{"formula": "PbSb2O6-type CaSb2O6", "sg": "P-31m", "xc": "r²SCAN+rVV10", "magnetization M [μB/atom]": 0.00}
{"formula": "ZnDySi", "sg": "P-6m2", "xc": "HSE06", "magnetization M [μB/atom]": 1.73}